formula & space group & method & density ρ [g/cc] & energy relative to the most stable decomposition products [meV atom⁻¹] \\
\hline
orthorhombic PtPrH5 & Pmc21, #26 & r²SCAN & 7.99 & 25 \\